DFT results

Ra2Os7O18 in P-1; DFT (r2SCAN); energy above the convex hull 0.0 meV per atom; crystal binding energy relative to isolated atoms 5.56 eV per atom; total DOS at the Fermi energy 0.31 per eV per atom; bare electronic specific heat coefficient γ 19.7 mJ/(mol K²); crystal density 10.23 g cm⁻³; formation energy with SOC -1.461 eV per atom